Computed values

Calculations on NiSnTe2 (R-3m) with MACE-MPA-0 (machine-learned potential) yield a unit cell volume (hexagonal axes) of 291.4 Å³ and a number of atoms in the cell of 12.
Calculations on Cs2CdGe3Se8 (P2_12_12_1) with SCAN yield a unit cell volume of 1819 Å³ and a number of atoms in the cell of 56.
With rev-vdW-DF2, we obtain for Pb2SbTaO6 (Pmm2) a unit cell volume (Z = 1) of 162.7 Å³.
With GGA-PBEsol, we obtain for zinc blende magnesium selenide a unit cell volume (8 atoms) of 209.1 Å³.
Calculations on the hafnium tantalum molybdenum carbide HfTa2Mo3C6 (P4/mmm) with HISS yield a unit cell volume of 127.7 Å³, a number of formula units Z of 1 and a volume per atom of 10.64 Å³.
Calculations on BaIrAsO6 (P312) with LDA yield a unit cell volume of 126.4 Å³ and a number of formula units Z of 1.
Calculations on the lithium silver bismuth selenide LiAg2BiSe4 (I-4) with GGA-PBEsol yield a unit cell volume (16 atoms) of 425.8 Å³.
With vdW-DF2, we obtain for the Fe-Ga-Al compound FeGa4Al (I4/mcm) a unit cell volume of 432.5 Å³ and a number of formula units Z of 4.
Calculations on ordered Ge0.25Si0.75O2 (P3m1) with GGA-PBEsol yield a unit cell volume (12 atoms) of 215.9 Å³.
Calculations on GaBAsSb (Cc) with GGA-PBEsol yield a unit cell volume of 318.5 Å³, a number of atoms in the cell of 16 and a volume per atom of 19.90 Å³.
Calculations on tantalum pentoxide (Pmmn) with CHGNet 0.3.0+D3(BJ) (machine-learned potential) yield a unit cell volume of 196.1 Å³ and a number of formula units Z of 2.
Calculations on the niobium tungsten silicide NbWSi4 (Amm2) with r²SCAN yield a unit cell volume (Z = 2) of 170.9 Å³.